With r2SCAN+rVV10, we obtain for I4/mmm SnF4(001) on P63/mmc WSe2(0001), fit 2 a work of separation per unit area of 0.240 J m-2, a minimum interfacial distance of 3.01 Å and an interfacial dipole shift of 1.98 eV.

With r2SCAN+rVV10, we obtain for orthorhombic LaYO3(100) with a cubic GaAs(100) overlayer a work of separation per unit area of 1.06 J m-2, a minimum interfacial distance of 1.87 Å and an interfacial dipole shift of 1.48 eV.

With r2SCAN+rVV10, we obtain for trigonal SnS2(0001) with a rhombohedral RbLuS2(10-14) overlayer a work of separation per unit area of 0.270 J m-2, a minimum interfacial distance of 3.29 Å and an interfacial dipole shift of -0.502 eV.

With r2SCAN+rVV10, we obtain for cubic ZnS(110) with a cubic LaAlO3(110) overlayer a work of separation per unit area of 1.38 J m-2, a minimum interfacial distance of 1.99 Å and an interfacial dipole shift of -1.49 eV.

Calculations on tetragonal ZnSnAs2(110) with a TiSi2(010) [Fddd] overlayer with r2SCAN+rVV10 (remark: this method failed a lab check: work of separation) yield a work of separation per unit area of 1.45 J m-2.

With r2SCAN+rVV10, we obtain for CoAl(110) on Ti-ended Ti3AlC2(0001) (312 MAX structure) an interface separation energy of 4.64 J m-2, a work of adhesion W_ad (at most 2γ_metal) of 4.64 J m-2 and an interfacial distance of 2.33 Å.

With r2SCAN+rVV10, we obtain for α-Li3N(10-10) with a body-centered cubic Ta(110) overlayer (remark: this method failed a lab check: work of separation) a work of separation per unit area of 1.74 J m-2.

With r2SCAN+rVV10, we obtain for trigonal La2O3(0001) with a distorted antiperovskite Ca3AsN(110) overlayer a work of separation per unit area of 0.825 J m-2, a minimum interfacial distance of 2.27 Å and an interfacial dipole shift of -0.276 eV.

With r2SCAN+rVV10, we obtain for tetragonal HgCdTe2(100) [zincblende (110)] with a fcc Co(111) overlayer (remark: this method failed a lab check: work of separation) a work of separation per unit area of 1.57 J m-2.

Calculations on α-NdB3O6(10-1) with a cubic Fe(100) overlayer with r2SCAN+rVV10 (remark: this method failed a lab check: work of separation) yield a work of separation per unit area of 0.819 J m-2.

With r2SCAN+rVV10, we obtain for I41/amd Sn(110) on Fm-3m Ni(110), fit 3 a work of separation per unit area of 3.10 J m-2, a minimum interfacial distance of 2.47 Å and an interfacial contact potential of 0.256 eV.

With r2SCAN+rVV10, we obtain for tetragonal Zn3P2(100) with a cubic MgSe2(110) overlayer a work of separation per unit area of 0.969 J m-2, a minimum interfacial distance of 2.32 Å and an interfacial dipole shift of 0.0351 eV.